Simulation summary

## Bi1 O4 Sc1 (Cmmm), $\mathrm{Gd_{Bi}}$
HSE06 results
remark: 4f levels left out
acceptor ionization energy (0/-1): 0.74 eV
E$_{CBM}$ - E(0/-1): 1.01 eV
E(-1/-2) - E$_{VBM}$: 0.81 eV
E$_{CBM}$ - E(-1/-2): 0.93 eV

## Be1 Ca1 N3 Nb1 (P2$_{1}$/m)
r2SCAN results
electron effective mass m*: 0.81 m0

## Mg1 Na2 Se4 Sn1 (I$\bar{4}$), at a pressure of 2 GPa
r2SCAN+D3(BJ)-ATM results
static dielectric constant: 9.0

## ZrS$_{2}$(0001)/SrIn$_{2}$O$_{4}$(100)
r2SCAN+rVV10 results
ideal work of separation (W$_{sep}$): 0.95 J m⁻²
shortest film–substrate distance: 1.88 Å
interface dipole Δ: 2.63 eV

## O7 Sc2 V2 (C2/m), $\mathrm{S_{O}}$ (2-fold site), dopant: S, 14.3%
HSE06 results
computed HOMO-LUMO gap: 1.239 eV
net spin magnetic moment per cell: 2 μ_B
maximum spin magnetic moment on a single atom: 0.920 μ_B

## Si1 Tc1 Th1 (P4/nmm)
PBEsol+DMFT at 600 K with a fixed double counting results
magnetic-ion character at the poorer band edge in DMFT, set to 0 if gapless or if a wide band determines the gap: 0.00 %

## CaAlLaAg (P4mm)
HSE06 results
bulk modulus: 42 GPa

## Cu1 F4 Rb1 (P2$_{1}$/c)
r2SCAN results
electron effective mass m*: 1.80 m0

## Ge2As2O7 (P-1)
r2SCAN results
cell volume per atom: 15.9 Å³/atom

## Cu2ZnO4 (Fd-3m)
r2SCAN results
computed smallest direct band-gap energy E$_{g}$,dir: 1.04 eV

## Co1 Ga12 La4 (Im$\bar{3}$m)
r2SCAN results
net spin moment: 0.00 Bohr magnetons per atom

## SrCa3S4 (Cmmm), at 300 K
r2SCAN results
ω at 50% κ$_{ph}$ accumulation: 72 cm⁻¹
ω at 90% κ$_{ph}$ accumulation: 179 cm⁻¹

## BaIn2O4 (I4/mmm)
rev-vdW-DF2 results
electron effective mass m*: 0.27 m0

## CuTiSn2Se5 (Cmc21)
r2SCAN+rVV10 results
ΔE$_{f}$: -0.65 eV atom⁻¹

## Hf1 O1 Ti2 (Cmmm), (001)-oriented surface
r2SCAN results
specific surface energy: 2.53 J m⁻²

## SrMoO$_{4}$(001) on top of Rb$_{2}$S(110)
r2SCAN+rVV10 with HSE06 band edges results
VBO (film relative to the substrate): -2.91 eV
CBO (film relative to the substrate): -0.691 eV

## Fe1 Lu2 S4 (Fd$\bar{3}$m)
r2SCAN results
average spin moment per Fe atom including induced moments: 3.98 μ_B

## Nb2 S4 Se2 W1 (P3m1), +4.5% biaxial (0001) strain at constant perpendicular cell length
rev-vdW-DF2 results
DOS within ~0.2 eV of E$_{F}$: 0.732 states/eV per atom
E$_{strain}$: 52.26 meV atom⁻¹
average in-plane normal stress (+ tensile, − compressive): 8.582 GPa

## Ca1 N1 (C2/m)
r2SCAN and HSE06 results
strongest infrared line wavenumber: 344 cm⁻¹
infrared intensity I$_{IR}$ of the strongest IR-active phonon: 514 km/mol
summed IR intensity ΣI_IR: 1393 km/mol
highest infrared-active longitudinal optical mode frequency: 523 cm⁻¹

## Hf5FeSb2 (I4/mcm)
r2SCAN results
ΔE$_{f}$: -0.44 eV atom⁻¹

## KI(110)/KSmS$_{2}$(0001), coincidence cell 3
r2SCAN+rVV10 results
ideal work of separation (W$_{sep}$): 0.383 J m⁻²
shortest film–substrate distance: 3.13 Å
interface dipole Δ: 2.63 eV

## As1 S3 Sc4 (Cmmm)
r2SCAN results
product of resistivity and electron mean free path along the least favourable axis: 13.3 ×10⁻¹⁶ Ω m²

## As1 Be1 Ca1 H1 (P3m1)
PBEsol results
wavenumber of the lowest-lying optical phonon at the Brillouin zone centre (negative if imaginary): 183.2 cm⁻¹
direction-averaged optical dielectric constant: 9.544
static refractive index n(0) averaged over directions: 3.089

## Cs2 I1 N3 (P4/mbm)
PBEsol results
ΔE$_{f}$: -0.75 eV atom⁻¹

## CsK2Ag2Cl7 (I4/mmm)
r2SCAN+rVV10 results
absorption cross section per particle volume (C$_{abs}$/V) for a small sphere immersed in water, 400 to 700 nm: 8.4 μm²/μm³
absorption cross section per particle volume (C$_{abs}$/V) for a small sphere immersed in water, 700 to 1350 nm: 40 μm²/μm³

## Hf2 P1 Zr2 (P$\bar{3}$m1)
PBEsol results
DOS within ~0.2 eV of E$_{F}$: 0.885 states/eV per atom
Voigt–Reuss–Hill shear modulus: 33.31 GPa
Young's modulus E in the Hill approximation: 90.74 GPa
c$_{11}$: 149.8 GPa
c$_{12}$: 105.1 GPa
c$_{13}$: 70.73 GPa

## CaSi2O5 (P-1), neutral Ca vacancy, site 2i at 0.11 0.53 0.21, Ca-rich
r2SCAN results
formation energy of the unrelaxed defect: 11.25 eV
net magnetic moment change Δμ: 2 μ_B

## MgAl2O4 (Cmcm), Te substituting for Mg, 1 in 6
M06-SX results
computed max. energy gap near E$_{F}$: 3.835 eV
computed HOMO-LUMO gap: 3.835 eV

## Nb1 Sn2 Ti1 (P2/m)
r2SCAN results
ΔE$_{f}$: -0.20 eV atom⁻¹

## Ge1 Sn1 Sr1 (P6$_{3}$/mmc)
r2SCAN results
plasma frequency: 1.65 eV
root-mean-square Fermi velocity: 4.83 ×10⁵ m/s
product of electrical resistivity ρ and carrier mean free path λ: 94.3 ×10⁻¹⁶ Ω m²
min. plasma freq.: 1.63 eV
max. plasma freq.: 1.68 eV
product of resistivity and electron mean free path along the most favourable axis: 92.1 ×10⁻¹⁶ Ω m²

## Nb2 Ti1 (Cmcm), (001)-oriented surface, film thickness 11.9 Å
r2SCAN results
work function: 4.55 eV

## Fe3 O1 Rh1 (Pm$\bar{3}$m)
r2SCAN results
crystallographic density D$_{x}$: 8.14 g cm⁻³